CaMo3P [R3m] | DFT-r2SCAN | magnetic moment 0.00 μB/formula unit